We ran HSE06 on Fr₃WF₈ (I4̄2m) and found that its calculated smallest direct band-gap energy Eg,dir is 3.64 eV.

We ran DD-r²SCANH with spin-orbit coupling on ZnGa₂Te₂Se₂ (C2) and found that its DD-r²SCANH Eg(min. direct) − Eg(fundamental) is 0.18 eV.

When wurtzite indium arsenide (P6₃mc) (ε_[0001] = +3%, uniaxial) is calculated with GFN1-xTB (tight binding), the elastic strain energy is 5.234 meV per atom and the uniaxial stress σ (positive in tension) is 2.024 GPa.

We ran r2SCAN on the (110) face of neodymium iridate (Nd₂Ir₂O₇) (Imm2) and found that its WF is 4.55 eV.

When La₃Rh₈Bi (R3m) is calculated with r2SCAN, the atomic volume is 18.6 Å^3/atom.

We ran r2SCAN on Li hopping between interstitial positions in wurtzite beryllium oxide (1+ charge state) (remark: this method missed its lab check) and found that its migration energy within the (0 0 1) plane is 1.39 eV.

We ran PBEsol on Cd₅ZnSe₃Te₃ (P3m1) (remark: doubtful: the gap is so narrow that the bands may be inverted) and found that its orientationally averaged effective hole mass (harmonic average) is 0.132 m0.

We ran r2SCAN on MnRhPd₆ (C2/m) and found that its on-site magnetic moment m_Rh is 1.18 Bohr magnetons.

We ran PBEsol on ScGa₂AlN₄ (I4̄) and found that its lowest Γ-point phonon frequency excluding acoustic modes (imaginary reported as negative) is 201.2 cm-1, its average ε∞ is 5.969, its direction-averaged n(0) is 2.443 and its birefringence (ne − no) is 0.008.

We ran r2SCAN on Sr4Ca4Mg (I4/mmm) and found that its λ_dip (reflectance) is 400 nm and its reflectivity at the dip is 41 %.

When KCaCd₂F₈ (Pmmm) is calculated with HSE06, the calculated VBM–CBM gap is 2.53 eV.

We ran PET-OMat-S (machine-learned potential) on Fe₈Co₂AlSn (I4/mmm) and found that its C44 is 102.3 GPa, its polycrystalline Poisson's ratio ν (Hill average) is 0.238, its polycrystalline longitudinal sound velocity is 5.132 km/s, its polycrystalline shear wave velocity is 3.010 km/s and its θD from the mean sound velocity is 431.6 K.